r2SCAN gives AlIr2Cu21 [P2/m] a ⟨d⟩ from the Al site to its 12 NNs of 2.587 Å.